Computed values

- Fe3NiN in Cmcm: r2SCAN volume of the unit cell 208.8 Å³, number of atoms in the cell 20
- TaNb2AlB8 in P6/mmm, No. 191: PET-OMAD-S (machine-learned potential) unit cell volume (Z = 1) 107.5 Å³
- SrPd4As2 in Cmmm, No. 65: r2SCAN conventional cell volume 260.7 Å³, number of formula units Z 2
- LiScGe in P-62m, No. 189: PBE volume of the unit cell 158.0 Å³, number of formula units Z 3, volume per atom 17.55 Å³
- PZT 50/50 in R3m, No. 160: vdW-DF-cx unit cell volume (hexagonal axes, 30 atoms) 400.2 Å³, volume per atom 13.34 Å³
- rock-salt TiN in Fm-3m: PBE unit cell volume (8 atoms) 76.87 Å³, volume per atom 9.609 Å³
- chromium disilicide in I4/mmm, No. 139: r²SCAN+rVV10 unit cell volume 69.44 Å³, number of atoms in the cell 6, volume per atom 11.57 Å³
- BaHg in Pm-3m, No. 221: PBE unit cell volume (Z = 1) 74.32 Å³
- Ca2H2O in P-3m1: HSE06+D3 unit cell volume 62.55 Å³, number of atoms in the cell 5
- BaRh2Zn in R-3m: PBEsol unit-cell volume (hexagonal axes, 12 atoms) 275.0 Å³
- Co4PtPd3 in R3m, No. 160: r2SCAN cell volume V (hexagonal axes, 24 atoms) 315.5 Å³
- Rb4PbP2 in R-3m: r²SCAN+SOC conventional cell volume (hexagonal axes) 896.4 Å³, number of formula units Z 3